Nb3Ru2Mo2 (R-3m, #166) by DFT (r2SCAN) => cell volume (hexagonal axes, Z = 3) 334.1 Å³, volume per atom 15.91 Å³
MgCd (R-3m) by MACE-MPA-0 (machine-learned potential) => volume of the conventional unit cell (hexagonal axes) 135.6 Å³, number of atoms in the cell 6, volume per atom 22.61 Å³
KLi3 (Fm-3m) by DFT (PBEsol) => volume of the conventional unit cell 509.5 Å³, number of formula units Z 4
La3FeRu2Co6 (C2/m, #12) by HSE12 => volume of the conventional unit cell (Z = 2) 476.4 Å³, volume per atom 19.85 Å³
Cr2TiSe4 (C2/m, #12) by DFT (r2SCAN) => volume of the unit cell 284.5 Å³, number of atoms in the cell 14
Cs2CoFe2O6 (Cm, #8) by hybrid DFT (HSE06) => volume of the conventional unit cell 860.6 Å³, number of atoms in the cell 44
Sr3Cu2O5 (Immm, #71) by DFT (r2SCAN) => unit-cell volume (Z = 2) 279.0 Å³
Mg4ZnSeTe4 (Cm, #8) by DFT (r2SCAN) => unit cell volume 622.7 Å³, number of atoms in the cell 20
Al2In2BiAs2Sb (Pmm2, #25) by PBE+D3 => unit cell volume (Z = 1) 236.4 Å³
Ti4Ag3 (I4/mmm, #139) by MACE-MPA-0 (machine-learned potential) => unit-cell volume (14 atoms) 244.0 Å³
BaPtGa2 (R-3m, #166) by r2SCAN+SOC => unit cell volume (hexagonal axes) 289.0 Å³, number of formula units Z 3
2H-InAs by PET-OMat-S (machine-learned potential) => cell volume 118.8 Å³, number of atoms in the cell 4
Mg2TiIr3 (Cmmm, #65) by DFT (r2SCAN) => cell volume (Z = 4) 351.8 Å³
CuSn4 (Ccce, #68) by DFT (PBE) => unit cell volume 490.0 Å³, number of formula units Z 4
Al4CN2O (I-42m, #121) by HSE12s => unit-cell volume 170.2 Å³, number of atoms in the cell 16
HfNbCr2Mo4 (P4/mmm) by DFT (r2SCAN) => unit-cell volume 122.5 Å³, number of formula units Z 1
Si11C (P3m1, #156) by optB88-vdW => cell volume V 225.5 Å³, number of atoms in the cell 12, volume per atom 18.80 Å³
GeOSe (P213) by SevenNet-l3i5 (machine-learned potential) => unit cell volume 181.2 Å³, number of formula units Z 4
NiPdZn2As2 (P-4m2, #115) by DFT-LDA => unit-cell volume (Z = 1) 92.74 Å³, volume per atom 15.46 Å³
LaYPt4Ga4 (P4mm, #99) by DFT (r2SCAN) => unit cell volume (10 atoms) 188.5 Å³
LiHfSbS4 (Imma, #74) by DFT (r2SCAN) => volume of the unit cell (28 atoms) 640.1 Å³, volume per atom 22.86 Å³
La2Zn3Ga2 (C2/m, #12) by DFT (r2SCAN) => unit cell volume 301.2 Å³, number of atoms in the cell 14, volume per atom 21.52 Å³
antiperovskite Sc3AlC (Pm-3m, #221) by DFT-LDA => cell volume V 86.49 Å³, number of formula units Z 1
PtMo3Te5Se3 (Pm, #6) by rVV10 => volume of the unit cell (Z = 1) 300.1 Å³, volume per atom 25.00 Å³